formula; symmetry; method; result
NpUBa2S6; P21/c; r2SCAN+rVV10; "electrons per atom (filled shells, Np 5f) 4.2; band centre from the valence band top (filled shells, Np 5f) -0.53 eV; electrons per atom (filled shells, S 3p) 4.7; band centre from the valence band top (filled shells, S 3p) -2.83 eV"
GaBa3As3; Pnma; r2SCAN+rVV10; "electrons per atom (filled shells, Ba 5p) 6.0; band centre from the valence band top (filled shells, Ba 5p) -13.19 eV; electrons per atom (filled shells, Ga 4s) 1.1; band centre from the valence band top (filled shells, Ga 4s) -6.72 eV; electrons per atom (filled shells, Ga 4p) 2.1; electrons per atom (filled shells, As 4s) 1.7"
Zr2MnCoIr2Al2; P-4m2; r2SCAN; "electrons per atom (filled shells, Zr 4d) 3.2; band centre from the Fermi level (filled shells, Zr 4d) -3.01 eV; electrons per atom (filled shells, Mn 3d) 5.6; band centre from the Fermi level (filled shells, Mn 3d) -3.34 eV; electrons per atom (filled shells, Co 3d) 7.8; band centre from the Fermi level (filled shells, Co 3d) -2.21 eV"
Hf4YS8; R-3m; r2SCAN; "electrons per atom (filled shells, Y 4d) 2.0; electrons per atom (filled shells, Hf 5d) 2.8; electrons per atom (filled shells, S 3p) 4.6; band centre from the Fermi level (filled shells, S 3p) -4.53 eV"
Ba2Cu2SeSF2; P4mm; r2SCAN; "electrons per atom (filled shells, S 3p) 5.1; band centre from the valence band top (filled shells, S 3p) -3.68 eV; electrons per atom (filled shells, F 2p) 5.7; band centre from the valence band top (filled shells, F 2p) -5.61 eV"
Ni2LaSi; R-3m; r2SCAN; "electrons per atom (filled shells, La 5d) 2.2; band centre from the Fermi level (filled shells, La 5d) -2.43 eV; electrons per atom (filled shells, La 4f) 0.2; band centre from the Fermi level (filled shells, La 4f) -1.75 eV; electrons per atom (filled shells, Ni 3d) 8.9; band centre from the Fermi level (filled shells, Ni 3d) -2.16 eV"
BiTm2Cs3Te6; C2/m; r2SCAN+rVV10; "electrons per atom (filled shells, Cs 5p) 6.0; band centre from the valence band top (filled shells, Cs 5p) -8.59 eV; electrons per atom (filled shells, Tm 5d) 1.8; electrons per atom (filled shells, Bi 6s) 2.0; band centre from the valence band top (filled shells, Bi 6s) -10.26 eV; electrons per atom (filled shells, Bi 6p) 2.4"
C14H6Ag2N2O10U; P-1; r2SCAN+rVV10; "electrons per atom (filled shells, C 2p) 2.5; band centre from the valence band top (filled shells, C 2p) -5.64 eV; electrons per atom (filled shells, O 2p) 4.6; band centre from the valence band top (filled shells, O 2p) -3.53 eV; electrons per atom (filled shells, N 2p) 3.5; band centre from the valence band top (filled shells, N 2p) -4.59 eV"
ordered Sr0.5Ca3.5Co3FeO12; Amm2; r2SCAN+U; "electrons per atom (filled shells, Co 3d) 6.8; band centre from the Fermi level (filled shells, Co 3d) -5.10 eV; electrons per atom (filled shells, Fe 3d) 5.6; band centre from the Fermi level (filled shells, Fe 3d) -5.87 eV; electrons per atom (filled shells, O 2p) 5.1; band centre from the Fermi level (filled shells, O 2p) -2.67 eV"
Sr2SF2; P-3m1; r2SCAN; "electrons per atom (filled shells, S 3p) 5.4; band centre from the valence band top (filled shells, S 3p) -0.72 eV; electrons per atom (filled shells, F 2p) 5.8; band centre from the valence band top (filled shells, F 2p) -4.24 eV"
Sn2PtLa; Immm; r2SCAN; "electrons per atom (filled shells, Sn 5s) 1.4; band centre from the Fermi level (filled shells, Sn 5s) -7.72 eV; electrons per atom (filled shells, Sn 5p) 2.7; band centre from the Fermi level (filled shells, Sn 5p) -3.05 eV"
K2Zn(NH2)4 (potassium ammonozincate); P21/c; r2SCAN; "electrons per atom (filled shells, H 1s) 0.4; band centre from the valence band top (filled shells, H 1s) -5.94 eV"
NaLaSe2O8; P-1; r2SCAN; "electrons per atom (filled shells, La 5d) 1.0; band centre from the valence band top (filled shells, La 5d) -3.09 eV; electrons per atom (filled shells, La 4f) 0.2; band centre from the valence band top (filled shells, La 4f) -1.91 eV; electrons per atom (filled shells, Se 4p) 1.4; band centre from the valence band top (filled shells, Se 4p) -5.18 eV"
Sn2AlAu8; C2/m; r2SCAN; "electrons per atom (filled shells, Au 5d) 9.7; band centre from the Fermi level (filled shells, Au 5d) -4.70 eV; electrons per atom (filled shells, Al 3p) 2.5; band centre from the Fermi level (filled shells, Al 3p) -4.63 eV; electrons per atom (filled shells, Sn 5s) 1.7; band centre from the Fermi level (filled shells, Sn 5s) -7.20 eV"
TlNa2AsS4; Pmn21; r2SCAN+rVV10; "electrons per atom (filled shells, Tl 6s) 1.9; band centre from the valence band top (filled shells, Tl 6s) -3.93 eV; electrons per atom (filled shells, Tl 6p) 1.0; electrons per atom (filled shells, As 4s) 1.4; band centre from the valence band top (filled shells, As 4s) -12.74 eV; electrons per atom (filled shells, As 4p) 2.7"
La6Au2C; P21/c; r2SCAN; "electrons per atom (filled shells, C 2p) 3.0; band centre from the Fermi level (filled shells, C 2p) -2.08 eV"
Sc6RuRh5; Cmmm; r2SCAN; "electrons per atom (filled shells, Sc 3d) 1.8; band centre from the Fermi level (filled shells, Sc 3d) -2.44 eV; electrons per atom (filled shells, Ru 4d) 7.6; band centre from the Fermi level (filled shells, Ru 4d) -2.00 eV; electrons per atom (filled shells, Rh 4d) 8.4; band centre from the Fermi level (filled shells, Rh 4d) -2.75 eV"
CrMo2V; Fm-3m; r2SCAN; "electrons per atom (filled shells, V 3d) 3.9; band centre from the Fermi level (filled shells, V 3d) -1.87 eV; electrons per atom (filled shells, Mo 4d) 5.3; band centre from the Fermi level (filled shells, Mo 4d) -2.55 eV; electrons per atom (filled shells, Cr 3d) 5.1; band centre from the Fermi level (filled shells, Cr 3d) -2.03 eV"
Rh3MnLa2As4; P-4m2; r2SCAN; "electrons per atom (filled shells, La 5d) 2.2; band centre from the Fermi level (filled shells, La 5d) -2.82 eV; electrons per atom (filled shells, La 4f) 0.2; band centre from the Fermi level (filled shells, La 4f) -1.86 eV; electrons per atom (filled shells, Mn 3d) 5.5; band centre from the Fermi level (filled shells, Mn 3d) -3.33 eV"
UYbTe4; Imm2; r2SCAN+rVV10; "electrons per atom (filled shells, Te 5s) 1.7; band centre from the Fermi level (filled shells, Te 5s) -10.75 eV; electrons per atom (filled shells, Te 5p) 4.2; band centre from the Fermi level (filled shells, Te 5p) -2.38 eV"
GdRbCs2F6; P21/c; r2SCAN; "electrons per atom (filled shells, Gd 4f) 7.1; band centre from the valence band top (filled shells, Gd 4f) -0.65 eV; electrons per atom (filled shells, F 2p) 5.7; band centre from the valence band top (filled shells, F 2p) -1.38 eV"
Ga6ZnAg5; C2/m; r2SCAN; "electrons per atom (filled shells, Ag 4d) 9.8; band centre from the Fermi level (filled shells, Ag 4d) -5.36 eV; electrons per atom (filled shells, Zn 3d) 10; band centre from the Fermi level (filled shells, Zn 3d) -7.80 eV; electrons per atom (filled shells, Ga 4s) 1.3; band centre from the Fermi level (filled shells, Ga 4s) -5.99 eV"
CsEuCr2O8; P-3m1; r2SCAN; "electrons per atom (filled shells, Cs 5p) 6.0; band centre from the valence band top (filled shells, Cs 5p) -5.83 eV; electrons per atom (filled shells, Eu 5d) 1.1; band centre from the valence band top (filled shells, Eu 5d) -2.93 eV; electrons per atom (filled shells, Eu 4f) 6.2; band centre from the valence band top (filled shells, Eu 4f) -0.79 eV"
WInO4F; C2/m; r2SCAN; "electrons per atom (filled shells, In 5s) 0.4; band centre from the valence band top (filled shells, In 5s) -5.17 eV; electrons per atom (filled shells, In 5p) 0.6; band centre from the valence band top (filled shells, In 5p) -3.43 eV; electrons per atom (filled shells, W 5d) 3.2; band centre from the valence band top (filled shells, W 5d) -3.24 eV"